Simulation summary

With PET-MAD-S 1.6 (machine-learned potential), we obtain for KLi5F6 (space group C2/m) (remark: doubtful: the cell and its end members may not have kept one structure) an excess enthalpy over a mechanical mixture of Fm-3m KF and Fm-3m LiF of 114.6 meV per atom.